| formula | space group | system | method | enthalpy of solution of Cu [eV] | solution energy of Cu at the solubility limit [eV] | ΔV per Cu atom [Å³] | heat of solution at saturation minus that from the element [eV] |
|---|---|---|---|---|---|---|---|
| Nb4CrSi3 | I4/mcm | dilute Cu solute | DFT-r2SCAN | 0.54 | 0.76 | -0.6 | 0.22 |
| Hf2TaC3 | C2/m | dilute Cu solute | DFT-r2SCAN | 2.67 | 2.67 | 8.8 | 0.00 |
| ZrNbC2 | R-3m | dilute Cu solute | DFT-r2SCAN | 2.72 | 2.72 | 9.0 | 0.00 |
| W2Be | I4/mcm | dilute Cu solute | DFT-r2SCAN | 1.18 | 1.18 | 4.0 | 0.00 |
| Fe3Ir4 | I4/mmm | dilute Cu solute | DFT-r2SCAN | -0.11 | -0.11 | -1.0 | 0.00 |
| Co3Si | P63/mmc | dilute Cu solute | DFT-r2SCAN | -0.09 | -0.09 | 3.5 | 0.00 |